RaIrSb (space group P213) was studied in r2SCAN meta-GGA, where its volume equals 30.4 Å³ per atom. Within DFT (PBEsol), trigonal Ti2NbCN2 (space group P3m1, trigonal) is found to have a density of states within about 0.2 eV of the Fermi level of 0.362 states/eV per atom, a shear modulus (Hill average) of 195.1 GPa, a Young's modulus (Hill average) of 481.1 GPa, an elastic constant C12 of 160.2 GPa, an elastic constant C13 of 190.9 GPa and an elastic constant C33 of 515.8 GPa. GaSn2Br5 (space group P21/c) was studied in r2SCAN+rVV10, where its density equals 4.82 g/cm³, its energy above competing phases equals 41 meV/atom and its cohesive energy equals 2.91 eV/atom. trigonal Cs2CeCl6 (space group P-3m1, trigonal) was studied in r2SCAN meta-GGA, where its electronic permittivity by r2SCAN equals 3.14.